First-principles data

crystal, space group, method, unscreened free-carrier plasma energy ħω_p [eV], smallest eigenvalue of the unscreened plasma frequency tensor [eV], ħω of the lowest plasmon [eV], −Re(ε)/Im(ε) at a wavelength of 633 nm, solar absorptance of an opaque sample [%], VLT (10 nm film) [%]
BaCa2Pt, #63, r2SCAN, 2.40, 2.20, 8.80, 0.63, 44, 48
Hf4C2Te, #166, r2SCAN, 3.12, 2.01, 19.49, 0.20, 49, 41